* tetragonal AgCuAl2Se4 (#121): HSE06 cell volume V 372.3 Å³, number of atoms in the cell 16
* FeB4 (Pnnm): PET-OMAD-S (machine-learned potential) cell volume V (Z = 2) 70.38 Å³
* HfPdAgCd (F-43m): HSE06 unit cell volume (Z = 4) 290.1 Å³, volume per atom 18.13 Å³
* trigonal ordered PbSi0.5Ge1.5 (#156): PET-OMat-S (machine-learned potential) conventional cell volume (6 atoms) 175.8 Å³, volume per atom 29.30 Å³
* triclinic Cu3Ag17 (#1): r²SCAN+rVV10 conventional cell volume (20 atoms) 323.2 Å³, volume per atom 16.16 Å³
* tetragonal Sr3Ag8TiNb3O13 (#129): r²SCAN+rVV10 cell volume V 796.3 Å³, number of formula units Z 2
* tetragonal RuTaO4 (#109): r2SCAN unit-cell volume (Z = 4) 269.1 Å³, volume per atom 11.21 Å³
* monoclinic Fr4ReN3 (#15): r²SCAN+rVV10 cell volume (32 atoms) 976.3 Å³
* rhombohedral Ti4Sn2C3 (#166): r2SCAN unit cell volume (hexagonal axes) 376.1 Å³, number of formula units Z 3
* ZrO2 (P42/nmc): r2SCAN unit-cell volume 67.80 Å³, number of formula units Z 2
* orthorhombic BaPb3Fe2Nb2O12 (#31): r²SCAN+U volume of the unit cell (40 atoms) 528.4 Å³, volume per atom 13.21 Å³
* monoclinic GaAl3As2PSb (#6): LDA cell volume V 184.9 Å³, number of formula units Z 1
* Al2PAs (P3m1): GFN1-xTB (tight binding) cell volume V 85.79 Å³, number of atoms in the cell 4
* delafossite PdCoO2 (R-3m): PBEsol conventional cell volume (hexagonal axes, Z = 3) 120.9 Å³
* BaAg4Se3 (Cmcm): PBEsol unit-cell volume 733.6 Å³, number of formula units Z 4
* rhombohedral Y3InAl4O12 (#146): PBEsol unit cell volume (hexagonal axes, 60 atoms) 667.0 Å³, volume per atom 11.12 Å³